DFT results

| Formula | Symmetry | System | experiment | Theory | Remark | Result |
|---|---|---|---|---|---|---|
| MoNaO₆V | P3 | - | - | r2SCAN, harmonic, at constant volume | - | harmonic heat capacity C_V at 298 K (r2SCAN) 163.8 J/(mol K) |
| sodium (Na) | Im3̄m | bcc starting configuration | linear thermal expansion coefficient 71 10⁻⁶/K (bcc, 293 to 373 K), Grüneisen parameter 1.25 (bcc), heat capacity 6.74 cal/(mol K) (bcc, 293 K), standard entropy 12.2 cal/(mol K) (298 K, heat capacity integration) | DFT (PBEsol) | doubtful | coefficient of linear expansion at 300 K averaged over the three principal axes 55.67 ×10⁻⁶ K⁻¹; Grüneisen constant γ at 300 K 1.225; constant-pressure heat capacity (Cp) at 300 K 26.37 J/(mol K); third-law entropy at 298.15 K 48.44 J/(mol K) |
| half-Heusler AuScSn | - | - | - | DFT (PBEsol) | - | lowest zone-center optical phonon frequency (negative if imaginary) 153.0 cm⁻¹; coefficient of linear expansion at 300 K averaged over the three principal axes 9.865 ×10⁻⁶ K⁻¹; Grüneisen constant γ at 300 K 1.686; constant-pressure heat capacity (Cp) at 300 K 72.39 J/(mol K); third-law entropy at 298.15 K 109.59 J/(mol K) |
| ErGa₂ | P6/mmm | - | - | r2SCAN, quasi-harmonic to first order, at constant pressure, with the electrons' part, if any | - | heat capacity at constant pressure at 300 K (r2SCAN) 73.5 J/(mol K) |
| Mg₂Sr Laves phase | - | - | - | PET-OMAD-S (machine-learned potential) | - | lowest zone-center optical phonon frequency (negative if imaginary) 55.05 cm⁻¹; coefficient of linear expansion at 300 K averaged over the three principal axes 27.95 ×10⁻⁶ K⁻¹; Grüneisen constant γ at 300 K 1.558; constant-pressure heat capacity (Cp) at 300 K 75.15 J/(mol K); third-law entropy at 298.15 K 119.70 J/(mol K) |
| BaSb₁₂Tc₄ | Im3̄ | - | - | a learned potential, quasi-harmonic to first order, at constant pressure, on a structure that the potential relaxed and DFT didn't | - | molar heat capacity C_p at 300 K using a machine-learning force field 415 J/(mol K) |
| hcp yttrium (Y) | - | at 2 gigapascals | Y (P63/mmc) at ambient pressure: Grüneisen parameter 0.89; Y (SOL-A, P63/mmc) at ambient pressure: standard entropy 10.62 cal/(mol K) (298 K); Y (hcp, P63/mmc) at ambient pressure: linear thermal expansion coefficient 10.6 10⁻⁶/K (298 K); Y (hexagonal, P63/mmc) at ambient pressure: heat capacity 25.3 J/(mol K) (298 K) | PET-OMAD-S (machine-learned potential) | - | lowest zone-center optical phonon frequency (negative if imaginary) 94.43 cm⁻¹; coefficient of linear expansion at 300 K averaged over the three principal axes 6.955 ×10⁻⁶ K⁻¹; Grüneisen constant γ at 300 K 0.626; constant-pressure heat capacity (Cp) at 300 K 24.51 J/(mol K); third-law entropy at 298.15 K 44.19 J/(mol K) |
| Sr2LaTi2O7 | I4mm | - | - | PBEsol+DMFT at 600 K | - | share of the density of states projected onto magnetic ions at the poorer gap edge in dynamical mean-field theory (0 if there is no gap or a wide band sets it) 0.0 %; electronic heat capacity coefficient by DMFT 20 mJ/(mol K²) |